At the PBEsol level, NbCo (R-3m) shows a unit cell volume (hexagonal axes) of 84.28 Å³, a number of formula units Z of 3 and a volume per atom of 14.05 Å³.
According to PBE, NaLiCl2 (P4/mmm) has a unit cell volume (4 atoms) of 81.16 Å³ and a volume per atom of 20.29 Å³.
According to r2SCANh, RbCa3ZnPAs2 (Pmm2) has a unit cell volume of 248.9 Å³ and a number of formula units Z of 1.
According to r²SCAN, hcp Pd (P63/mmc) has a unit cell volume of 30.11 Å³ and a number of atoms in the cell of 2.
At the PBEsol level, In3NbO4 (Imm2, #44) shows a unit cell volume (16 atoms) of 296.2 Å³.
At the r2SCAN+rVV10 level, Au2Sb3Xe2F19 (P-1) shows a unit cell volume of 438.4 Å³ and a number of formula units Z of 1.
At the PET-MAD-S 1.6 (machine-learned potential) level, BaSrCuGa (R3m, #160) shows a unit cell volume (hexagonal axes) of 423.3 Å³ and a number of formula units Z of 3.
According to r2SCAN+rVV10, YAgTe2 (P3m1, #156) has a unit cell volume (4 atoms) of 125.8 Å³.